| Compound | Symmetry | Case | Method | Remark | Result |
|---|---|---|---|---|---|
| cubic Mg3MnS4 | No. 215 | - | r²SCAN | - | volume 22.5 Å^3/atom |
| tetragonal Cr3MnAl2 | No. 99 | - | r²SCAN | - | E_form -0.15 eV/atom |
| Ba3LaRhO6 | R-3c | - | r²SCAN shifted to the HSE06 gap | - | static index of refraction (electronic only) 2.11; high-frequency relative permittivity 4.46; index of refraction at 589 nm 2.17; optical anisotropy Δn in the long-wavelength limit 0.087; birefringence at a wavelength of 589 nm 0.097; Abbe number (ν_d) 25 |
| trigonal Ba3MgRe2O9 | No. 164 | - | r²SCAN | - | convex hull distance ΔE_hull 10 meV/atom; cohesive energy per atom 5.81 eV/atom; volumetric mass density 8.00 g cm⁻³; SOC-corrected formation energy -2.577 eV/atom |
| trigonal ordered ZnTe0.8Se0.2 | No. 156 | As at the Te position | the study of a defect (r²SCAN+rVV10, against HSE06's band edges, with one trapped carrier's self-interaction removed) | - | defect formation energy at mid-gap under the most favorable growth conditions 0.18 eV |
| Sm2DyErN4 | P2/m | - | r²SCAN | 4f levels left out | convex hull distance ΔE_hull 16 meV/atom; volumetric mass density 9.37 g cm⁻³ |
| As2TeSe2 | R3m | (11-20) surface | r²SCAN | - | γ_surf 0.27 J/m2 |
| TaRuRhPt | Pmmm | - | r²SCAN | - | 5d-projected electron count per Ta site in the occupied bands 3.8; centre of gravity of the occupied Ta 5d states with respect to the Fermi energy -3.43 eV; 4d-projected electron count per Ru site in the occupied bands 7.3; centre of gravity of the occupied Ru 4d states with respect to the Fermi energy -2.63 eV; 4d-projected electron count per Rh site in the occupied bands 8.2; centre of gravity of the occupied Rh 4d states with respect to the Fermi energy -3.15 eV |
| L21 Ni2TiGa | - | - | revPBE+D3 | - | Ni spin magnetic moment m_s 0.00 μ_B; Ti spin magnetic moment m_s 0.00 μ_B |
| tetragonal CuMg2InS4 | No. 121 | - | r²SCAN | - | lattice thermal conductivity κ_a at 300 K from r2SCAN BTE calculations 8.88 W m-1 K-1; κ_lat,b (300 K, BTE, r2SCAN) 8.88 W m-1 K-1; lattice thermal conductivity along the c axis at 300 K (BTE, r2SCAN) 6.74 W m-1 K-1; κ-weighted median phonon MFP (r2SCAN, BTE, 300 K) 118.3 nm; average lattice thermal conductivity κ_L at 300 K without isotope scattering (Boltzmann transport equation, r2SCAN) 8.23 W m-1 K-1; four-phonon scattering fraction for heat-carrying modes at 300 K from the Boltzmann transport equation with r2SCAN 16.3 % |
| monoclinic ordered RhGe0.75Si0.25 | No. 6 | - | r²SCAN | metallic, and in good metals electrons carry most of the heat | bulk modulus divided by modulus of rigidity 2.53; longitudinal elastic wave velocity (v_l) 5.40 km/s; shear sound velocity 2.75 km/s; average sound velocity 3.08 km/s; θ_Debye 374 K; minimum lattice thermal conductivity κ_min 1.0 W m-1 K-1 |
| orthorhombic Na2Gd2HfSi3O12 | No. 73 | site: Gd1 | r²SCAN+U ΔSCF, scaled to measurement | - | estimated lowest 4f→5d absorption energy of Ce³⁺ 2.99 eV |
| Sb_Si substitutional impurity at the TiN(001)∥Si(001) interface | - | areal density 1.35 × 10¹⁴ cm⁻² | r²SCAN | a nearly equal site gives another shift; a lone dopant may differ; an idealized interface; this method failed its lab check | n-type Schottky barrier Φ_Bn 0.71 eV; Schottky barrier height for holes 0.07 eV |
| monoclinic Na2YIrO6 | No. 14 | - | r²SCAN | - | magnetization M 0.00 μB/atom |
| tetragonal Y2Pt3AgSi4 | No. 115 | - | r²SCAN | - | (ρλ)_max (worst transport axis) 21.8 ×10⁻¹⁶ Ω m² |
| Fm-3m Al(111) on P213 RhSi(100) | - | - | r²SCAN+rVV10 | - | interface separation energy 2.64 J/m2; minimum interfacial distance 2.46 Å; ΔΦ (film relative to the substrate) -0.545 eV |